compound & symmetry & case & theory & result \\
\hline
Pt2 Ru3 W3 & Pmmm, #47 & - & r2SCAN & mean Bader basin volume (W) 13.5 Å³; mean Bader basin volume (Ru) 14.3 Å³; mean Bader basin volume (Pt) 17.0 Å³ \\
Ag1 Hf1 Rb1 Te3 & P21/m, #11 & - & r2SCAN+rVV10 & elastic constant (C11) 29.0 GPa; elastic constant (C12) 13.7 GPa; elastic constant (C13) 25.7 GPa; elastic constant (C22) 66.7 GPa; elastic constant (C23) 22.1 GPa; elastic constant (C33) 49.7 GPa \\
C1 Mn2 P1 Zr1 & Cmcm, #63 & - & r2SCAN & net magnetic moment 0.00 μB per atom \\
ZrO2 & P42/nmc & interstitial F, in the growth that favours it most & r2SCAN with HSE06 band edges & formation energy with Fermi level in mid gap 1.34 eV \\